Formula	Space group	Case	Functional	Remark	Result
PbZr3O4F6	Fm-3m, no. 225	n-type conduction	HSE06+SOC	-	thermoelectric power at 600 K and a carrier density of 1e+18 cm⁻³ -712 μV K⁻¹; thermoelectric power at 600 K and a carrier density of 1e+19 cm⁻³ -514 μV K⁻¹; thermoelectric power at 600 K and a carrier density of 1e+20 cm⁻³ -316 μV K⁻¹; thermoelectric power at 600 K and a carrier density of 1e+21 cm⁻³ -118 μV K⁻¹
Pd2CuAu4	C2/m, no. 12	-	r2SCAN meta-GGA	-	B_0 164 GPa
Rb2MnTeO6	P-31c, no. 163	-	r²SCAN+SOC	-	magnetic anisotropy constant K 0.012 MJ/m³; anisotropy energy E_ani 0.012 meV per magnetic atom
brannerite-type MnV2O6	C2/m	-	r²SCAN+U shifted to the HSE06 gap	-	calculated E_onset − E_g 0.17 eV; direct absorption edge (α = 10 μm⁻¹) 2.87 eV; direct absorption coefficient at 589 nm 0.00 per μm; ideal solar cell efficiency for a 0.5 μm thick absorber with direct absorption only 13.9 %
T-yttrium tantalate	I41/a, no. 88	zirconium incorporated on the yttrium sublattice, under the most favorable growth conditions for the defect	r²SCAN with HSE06 band edges	-	formation energy in the +1 charge state with the Fermi level at the valence band maximum -3.85 eV; formation energy in the 0 charge state with the Fermi level at the valence band maximum 1.35 eV; formation energy in the -2 charge state with the Fermi level at the valence band maximum 12.37 eV; formation energy in the -3 charge state with the Fermi level at the valence band maximum 17.40 eV
NbCrMnAl	F-43m, no. 216	-	r2SCAN meta-GGA	-	fractional change in magnetic moment per fractional change in volume 1.03; bulk modulus under hydrostatic loading 175 GPa
LaInO3	Pnma	-	r2SCAN meta-GGA	-	ρ 6.38 g/cm³; cohesion energy 5.74 eV atom⁻¹
GdCuAs2	P4/nmm, no. 129	-	r2SCAN meta-GGA	-	mean Bader charge on gadolinium atoms 1.63 e; mean Bader charge on copper atoms 0.12 e; mean Bader charge on arsenic atoms -0.87 e
MnCo5Sb	P4/mmm	-	HSE06 hybrid DFT	doubtful	enthalpy of formation -0.03 eV atom⁻¹
InAl2NSb2	Cm, no. 8	-	r²SCAN+D4	-	N(E) within ~0.2 eV of E_F 0.241 states/eV per atom
Hg2VO3(AsO4)	Cm, no. 8	-	r2SCAN meta-GGA	-	5d-projected electron count per Hg site in the occupied bands 9.9; Hg 5d-band center vs. VBM (occupied states) -4.80 eV; 3d-projected electron count per V site in the occupied bands 2.9; V 3d-band center vs. VBM (occupied states) -3.58 eV; 4s-projected electron count per As site in the occupied bands 0.5; As 4s-band center vs. VBM (occupied states) -9.22 eV
Mg2ZnO3	P-6m2, no. 187	under biaxial strain of -1% in the (0001) plane	DFT (PBEsol)	-	E_strained − E_unstrained 1.952 meV/atom; half-trace of the in-plane stress tensor (compression negative) -2.679 GPa
Zr67B22Nb11 glass	-	-	r2SCAN meta-GGA	a learned potential made the glass; this method failed its lab check	thermal conductivity at 600 K 9.66 W/(m·K)
pirquitasite (silver zinc tin sulfide)	I-4, no. 82	-	r2SCAN meta-GGA	-	electron effective mass in the ab plane 0.18 m0; electron effective mass along c 0.16 m0
Y2CrO5	Pnma, no. 62	-	r²SCAN+U	-	band gap pressure coefficient 7.6 meV/GPa; calculated dE_g/d ln V -1.08 eV; calculated change in the smallest direct energy gap per unit volumetric strain -1.07 eV; fractional change in magnetic moment per fractional change in volume 0.25; bulk modulus under hydrostatic loading 142 GPa
LiNbO3-type ZnSnO3	R3c	+4.5% uniaxial strain along [1-100]	r2SCAN meta-GGA	-	wavenumber of the lowest-lying optical phonon at the Brillouin zone centre (negative if imaginary) 105.1 cm^-1; average high-frequency dielectric constant 4.429; polarization-averaged long-wavelength refractive index 2.105